GGA-PBEsol predicts that PbH4 in Cmcm has a unit cell volume (Z = 4) of 228.6 Å³. r2SCAN meta-GGA predicts that V2Sn2TiS6 in C2/m has a unit cell volume (Z = 2) of 464.2 Å³. HSE06 hybrid DFT gives Sc3MgO in Pm-3m a unit cell volume of 89.65 Å³ and a number of atoms in the cell of 5. r2SCAN meta-GGA predicts that Sc4Sr3O9 in R3 has a unit cell volume (hexagonal axes, 48 atoms) of 657.6 Å³ and a volume per atom of 13.70 Å³. r2SCAN+U gives VLi2OF4 in Cc a unit cell volume of 328.0 Å³ and a number of formula units Z of 4. r2SCAN meta-GGA gives GaAuPdPt in P4mm a unit cell volume of 61.44 Å³ and a number of atoms in the cell of 4. GGA-PBEsol predicts that Pt3AlTa in Cmcm has a unit cell volume of 310.5 Å³ and a number of formula units Z of 4. rVV10 gives diindium pentatelluride(II) a unit cell volume of 3012 Å³ and a number of formula units Z of 12. r2SCAN meta-GGA gives RhNi2Y3Sb3 in P3m1 a unit cell volume (9 atoms) of 196.6 Å³. r2SCAN+U gives NiK2O3 in Cmcm a unit cell volume of 353.5 Å³ and a number of atoms in the cell of 24. GGA-PBEsol gives TaTi in Pmmn a unit cell volume of 69.04 Å³ and a number of atoms in the cell of 4. r2SCAN meta-GGA predicts that V2AuScO7 in C2 has a unit cell volume (Z = 2) of 301.4 Å³ and a volume per atom of 13.70 Å³. r2SCANh predicts that InBe16Ge15As32 in P-4 has a unit cell volume (64 atoms) of 1265 Å³ and a volume per atom of 19.77 Å³. r2SCAN meta-GGA predicts that Sn6PdCa in P4/mmm has a unit cell volume of 223.1 Å³ and a number of atoms in the cell of 8. r2SCAN meta-GGA gives AlTl8 in I4/mmm a unit cell volume (Z = 2) of 520.7 Å³. OFR2 predicts that AgAlO2 in P63/mmc has a unit cell volume (8 atoms) of 87.69 Å³ and a volume per atom of 10.96 Å³. PBE+D3(BJ) gives Ga4TeSe2S in P3m1 a unit cell volume of 201.7 Å³ and a number of formula units Z of 1. r2SCAN meta-GGA gives AuCs3Cl2 in I4/mmm a unit cell volume (12 atoms) of 534.5 Å³. r2SCAN meta-GGA predicts that Zn3Pd2Sr2 in C2/m has a unit cell volume (Z = 2) of 305.2 Å³. MACE-MPA-0 (machine-learned potential) predicts that Ca2Ir3As4 in P4mm has a unit cell volume (9 atoms) of 175.0 Å³ and a volume per atom of 19.45 Å³. r2SCAN meta-GGA predicts that Au4Ti4C3 in R-3m has a unit cell volume (hexagonal axes) of 451.1 Å³ and a number of formula units Z of 3. r2SCAN meta-GGA gives Ti2SrO5 in C2 a unit cell volume (Z = 4) of 374.4 Å³. PBE+D3 predicts that tetragonal dimanganese antimonide in P4/nmm has a unit cell volume of 94.26 Å³ and a number of atoms in the cell of 6. HSE06 hybrid DFT gives NiCoGe2Si2 in R-3m a unit cell volume (hexagonal axes, 18 atoms) of 245.2 Å³.